Simulation summary

We ran r²SCAN+rVV10 on Bi3Ba5O (space group No. 140) and found that its vibrational entropy at 50 K is 106.2 J/(mol K), its vibrational entropy at 100 K is 222.3 J/(mol K), its vibrational entropy at 200 K is 362.7 J/(mol K), its vibrational entropy at 298 K is 448.2 J/(mol K), its vibrational entropy at 600 K is 603.0 J/(mol K) and its vibrational entropy at 1000 K is 717.3 J/(mol K). We ran r²SCAN on CuPd6Mn2 (space group No. 69) and found that its E_above_hull is 12 meV atom⁻¹, its cohesive energy is 4.22 eV/atom, its D(EF) is 0.43 per eV per atom, its γ_bare is 9.09 mJ/(mol K²) and its density ρ is 10.37 g/cm³. When Ni2Rh4Cu3 (space group C2/m) is calculated with r²SCAN, the E_above_hull is 66 meV atom⁻¹, the cohesive energy is 4.68 eV/atom, the D(EF) is 0.88 per eV per atom, the γ_bare is 18.72 mJ/(mol K²) and the density ρ is 10.6 g/cm³. We ran r²SCAN on CuPd3Mg2 (space group No. 164) and found that its E_above_hull is 0.0 meV atom⁻¹, its cohesive energy is 3.83 eV/atom, its D(EF) is 0.29 per eV per atom, its γ_bare is 4.14 mJ/(mol K²) and its density ρ is 8.16 g/cm³. We ran r²SCAN on AlCo2Ho6 (space group No. 71) and found that its D(EF) is 0.63 per eV per atom, its γ_bare is 13.41 mJ/(mol K²), its density ρ is 8.81 g/cm³ and its net non-4f magnetic moment is 0.00 μB per formula unit. When TaGe2 (space group P6222) is calculated with r²SCAN, the vibrational entropy at 50 K is 7.2 J/(mol K), the vibrational entropy at 100 K is 30.3 J/(mol K), the vibrational entropy at 200 K is 70.8 J/(mol K), the vibrational entropy at 298 K is 98.1 J/(mol K), the vibrational entropy at 600 K is 148.8 J/(mol K) and the vibrational entropy at 1000 K is 186.6 J/(mol K). When Al3Rh (space group No. 223) is calculated with GGA-PBEsol, the lowest optical-branch frequency at the BZ center (negative for an imaginary mode) is 124.5 cm-1, the orientation-averaged linear thermal expansion coefficient αL(300 K) is 13.26 10⁻⁶/K, the average Grüneisen parameter at room temperature is 2.261, the Cp (300 K) is 91.52 J/(mol K) and the absolute entropy at 298.15 K is 108.72 J/(mol K). We ran r²SCAN on PtBa3Ge3 (space group No. 12) and found that its E_above_hull is 113 meV atom⁻¹, its cohesive energy is 4.08 eV/atom, its D(EF) is 0.35 per eV per atom, its γ_bare is 5.81 mJ/(mol K²), its density ρ is 6.61 g/cm³ and its spin-orbit-corrected formation energy per atom is -0.729 eV/atom.